| compound | space group | functional | result |
|---|---|---|---|
| hexagonal GdNiAl | P-62m | PBEsol | current-weighted electron mean free path at room temperature 3.8 nm; transport spin polarization P (majority minus minority) 3 % |
| tetragonal Co₄Pt | I4/m | PBEsol | current-weighted electron mean free path at room temperature 40 nm; transport spin polarization P (majority minus minority) 86 % |
| orthorhombic Co₃Ga₂Ge | Cmmm | PBEsol | current-weighted electron mean free path at room temperature 19 nm |